First-principles data

With GGA-PBEsol, we obtain for the (010) surface of Zn3SeTe2 (Cc) (18.8 Å film) a surface ionization energy of 5.23 eV. With HSE, we obtain for SiTe (Cmc21) a calculated least direct gap of 1.12 eV.